Simulation summary

## antiperovskite Sr3SnO
r²SCAN results
cell volume per atom: 27 Å^3/atom